First-principles data

| Formula | Symmetry | Functional | E$_{f}$ [eV atom⁻¹] | observed |
|---|---|---|---|---|
| Cs$_{3}$(B$_{12}$H$_{12}$)Br | R-3m, No. 166 | r²SCAN | -0.55 | - |
| LiBO2 | I-42d | GGA-PBEsol | -2.47 | LiBO2 (monoclinic, P21/c): formation enthalpy -1019.2 kJ/mol (298 K) |